| Formula | Symmetry | Method | Result |
|---|---|---|---|
| TbWB4 | Pbam | r2SCAN | unit cell volume 255.4 Å³; number of atoms in the cell 24; volume per atom 10.64 Å³ |
| SrAg2GeSi | I4mm | PET-OMat-S (machine-learned potential) | unit cell volume 212.7 Å³; number of formula units Z 2 |
| MgB2GeN4 | I-42m | r2SCAN | unit cell volume 135.7 Å³; number of formula units Z 2 |
| Ta3SiC | Cmcm | r2SCAN | unit cell volume (20 atoms) 283.2 Å³ |